Simulation summary

DFT (r2SCAN) gives Ni6Pt (space group #12) a bulk modulus of 213 GPa. DFT (r2SCAN) predicts that non-crystalline SiO2–ZrO2–MgO–P2O5 (58.2 mol% SiO2, 19 mol% ZrO2, 16.9 mol% MgO, 5.8 mol% P2O5) (remark: a learned potential made the glass) has a static dielectric constant of 6.508. r2SCAN+rVV10 predicts that P4_2/mnm MgSb2O6 (100) grown on P4_2/mnm MgF2 (100) has a work of separation of 2.27 J/m², a shortest distance across of 1.97 Å and an interface dipole of 0.439 eV. DFT (r2SCAN) gives amorphous Ge36As30Te34 (remark: a learned potential made the glass) a static dielectric constant of 21.960.